DFT results

HgInAsSe (R3m, no. 160) by r2SCAN+rVV10 => G 21 GPa, elastic modulus (E) 55 GPa
PuTiF6 (P-1, no. 2) by r2SCAN+U => net magnetic moment μ 0.75 μB per atom
C6H17Cl2N3O5Pt (P-1, no. 2) by r2SCAN+rVV10 => electron effective mass 23.00 m_e
BaPH (R3m) by r2SCAN => one-dimensional rms displacement of Ba atoms at 298 K 0.111 angstrom, one-dimensional rms displacement of P atoms at 298 K 0.117 angstrom, one-dimensional rms displacement of H atoms at 298 K 0.199 angstrom
NdRhGe (Pnma, no. 62) by r2SCAN => real permittivity ε′ at 633 nm 7.8, imaginary part of the relative permittivity at 633 nm 16
Rh7Ga (Fm-3m), In substituting for Ga, 1 in 4 by SOGGA11 => ΔE_sub 0.71 eV
PdPt8In2 (Immm, no. 71) by r2SCAN => Pd 4d PDOS per atom integrated over occupied states 9.2, Pd 4d-band center vs. EF (occupied states) -2.91 eV, Pt 5d PDOS per atom integrated over occupied states 9.0, Pt 5d-band center vs. EF (occupied states) -3.11 eV, In 5s PDOS per atom integrated over occupied states 1.1, In 5s-band center vs. EF (occupied states) -6.52 eV
GdBiV5O14(PO4) (P1, no. 1) by HSE06 => theoretical direct gap Eg^dir 4.22 eV
Y2InP (C2/m) by PET-OMat-S (machine-learned potential) => mean atomic volume 26.3 Å³ per atom
La2IrSi (Amm2) by r2SCAN => principal EFG component Vzz at the Si site -0.63 ×10²¹ V/m²
Y3AsO6 (Cmc21, no. 36), (0 1 0) slab, terminated by As over 2 O, O and 2 Y by r2SCAN => outward shift δz of outer As atoms with respect to mid-slab -0.22 angstrom
Ba2NdAlO5 (P21) by r2SCAN => K0 67 GPa
monoclinic SiAs by r2SCAN+rVV10 => Δa/a0 in percent at a ΔV/V0 of 1% 0.70, percent change in lattice parameter b per 1% change in volume 0.06, percentage change in lattice constant c for a volume change of 1% 0.48
PtAg6Au (P4/mmm, no. 123) by r2SCAN => mean atomic volume 16.9 Å³ per atom
fcc Pt (111) on a rhombohedral LaAlO3 (0001) substrate by r2SCAN+rVV10 => shortest film–substrate distance 2.09 angstrom, dipole potential step across the interface 1.57 eV
Y3ScSb4 (Cmmm, no. 65) by r2SCAN+rVV10 => plasma frequency 2.17 eV, RMS Fermi velocity 6.54 ×10⁵ m/s, product of electrical resistivity ρ and carrier mean free path λ 70.6 ×10⁻¹⁶ Ω m², lowest Drude plasma frequency 2.09 eV, ħω_p (max) 2.32 eV, ρλ product along the best axis 63.1 ×10⁻¹⁶ Ω m²
Ni6InSi (P4/mmm, no. 123) by r2SCAN => net magnetic moment μ 0.00 μB per atom
LiHgPaCl6 (P-31c) by r2SCAN+rVV10 => density-of-states mass of conduction electrons 37 m_e, electron effective density of states (Nc) at room temperature 5.7e+21 per cm³, CB1–CB2 separation 0.00 eV, mh 11 m_e, mdh* 9.6 m_e, effective density of states in the valence band at room temperature 7.5e+20 per cm³
LaYO3 (Imma) by r2SCAN => mean atomic volume 15.5 Å³ per atom
Ge4Se2STe (Cmmm, no. 65) by HSE06 => mean atomic volume 22.5 Å³ per atom
YMn2Sn2 (I4/mmm) by PET-OMat-S (machine-learned potential) (remark: not the ground state) => lowest optical-branch frequency at the BZ center (negative for an imaginary mode) 73.86 cm-1
Li2Pt3B (P4332, no. 212) by vdW-DF-cx => lattice parameter a 6.784 angstrom; vs measured: a = 6.755 Å (filled β-Mn type)
wurtzite BeTe (P63mc, no. 186), Fe_Be defect, in the growth that favours it most by r2SCAN with HSE06 band edges => defect formation energy at the valence band maximum (q = +1) 0.53 eV, defect formation energy at the valence band maximum (q = 0) 0.71 eV, defect formation energy at the valence band maximum (q = -1) 2.32 eV, defect formation energy at the valence band maximum (q = -2) 5.97 eV
Ni4Be3Ge (P4/mmm, no. 123), (1 1 2) slab by r2SCAN (remark: on (112), N next to Be and Ni, H to Ni) => r2SCAN dissociative adsorption energy of NH3 (adjacent fragments) -1.21 eV